First-principles data

When the (10-11) surface of CaCu5-type LaCu5 (space group P6/mmm) (ending in half a plane of Cu over Cu and LaCu2) is calculated with r2SCAN, the work function is 3.84 eV.
We ran PBEsol on a (101) slab of Ir4NiY5 (space group P4/mmm) (9.8 Å film) and found that its work function is 3.70 eV.
We ran r2SCAN on a (10-10) slab of MgZn2-type Au2K and found that its work function is 2.61 eV.
We ran r2SCAN on the (331) surface of CuFeCr4S8 (space group F-43m) (ending in Cr (out of 3 Cr) over half a plane of S, Cu, half a plane of S and 2 S) and found that its work function is 4.57 eV.
When the (01-12) surface of TaRu3 (space group R-3m) (ending in TaRu over 2 Ru and TaRu) is calculated with r2SCAN, the work function is 4.72 eV.
When the (102) surface of ZrCoGa5 (space group P4/mmm) (no spin) is calculated with r2SCAN+rVV10, the work function is 4.43 eV.
We ran r2SCAN on the (001) surface of Ca2Pd2Ga (space group C2/c) (ending in Ga over Ca) and found that its work function is 3.42 eV.
We ran r2SCAN on a (111) slab of CMn3Zn (space group Pm-3m) (outermost layer Mn3Zn, subsurface C) and found that its work function is 4.48 eV.
When a (10-10) slab of Ag2BaPd3 (space group P6/mmm) is calculated with r2SCAN, the work function is 2.66 eV.
We ran r2SCAN on a (100) slab of AlMn4Zr (space group F-43m) (outermost layer a half layer of Al, subsurface 2 Mn) and found that its work function is 4.21 eV.
When a (001) slab of B19 MoRh (space group Pmma) (14.3 Å film) is calculated with PBEsol, the work function is 4.92 eV.
When a (010) slab of AlGa2Mn3 (space group Cmmm) is calculated with r2SCAN, the work function is 4.44 eV.
We ran r2SCAN on the (001) surface of TiRh4In3 (space group I4/mmm) (ending in half a plane of In over 2 Rh) and found that its work function is 3.84 eV.
When a (101) slab of Hf2N3Zr2 (space group C2/m) is calculated with r2SCAN, the work function is 2.92 eV.
We ran optB88-vdW on a (001) slab of TiNiSi-type LaPdSn (11.9 Å film) and found that its work function is 2.73 eV.
We ran rVV10 on a 2D sheet of ClErH (two layers, parallel, Cl over Cl) and found that its work function is 4.52 eV.
We ran r2SCAN on a (112) slab of D022 Pd3V (space group I4/mmm) and found that its work function is 4.73 eV.
We ran MS1 on a (100) slab of MoTi4 (space group I4/m) (10.7 Å film) and found that its work function is 3.70 eV.
When the (10-14) surface of Y2PtAs2 (space group P63/mmc) is calculated with r2SCAN, the work function is 3.71 eV.
We ran r2SCAN on a (100) slab of HfMgZn (space group P4/nmm) (8.0 Å film) and found that its work function is 3.50 eV.
When a (0001) slab of Cu3In2 (space group P-3m1) (21.5 Å film) is calculated with PBEsol, the work function is 4.07 eV.
We ran r2SCAN on the (20-1) surface of Ba4InIr3O12 (space group C2/m) (ending in In over Ba) and found that its work function is 4.04 eV.
When a (213) slab of Al2NbTi (space group I4/mmm) is calculated with PBEsol, the work function is 4.12 eV.
When the (100) surface of Y2Cr2Si2C (space group C2/m) (ending in Y over C) is calculated with r2SCAN, the work function is 2.50 eV.
When a (001) slab of Cu4Ge4Yb3 (space group Immm) (outermost layer YbGe2, subsurface Yb) is calculated with r2SCAN, the work function is 3.95 eV.
When a (043) slab of N5NaTa3 (space group Cmcm) is calculated with r2SCAN, the work function is 3.15 eV.
We ran vdW-DF-cx on a (010) slab of CoNiRu (space group Pmm2) (5.3 Å film) and found that its work function is 4.67 eV.
We ran HISS on a (110) slab of CuGaIrV (about 10 Å thick, with Au for the outermost Cu) (remark: doubtful: a missing or small moment may come from starting with too little spin, or none) and found that its work function is 5.35 eV.
When a (01-12) slab of Cu3Mg2Ni (space group R-3m) (outermost layer Mg, subsurface NiCu) is calculated with r2SCAN, the work function is 3.62 eV.
We ran r2SCAN on a (100) slab of CuIrZn2 (space group P4/mmm) (outermost layer CuZn, subsurface IrZn) and found that its work function is 4.29 eV.
When a (31-1) slab of Lu2O7Sc3 (space group C2/m) is calculated with PBEsol, the work function is 1.73 eV.
When a (210) slab of Al2C3Th2 (space group Pnnm) is calculated with PBEsol, the work function is 3.26 eV.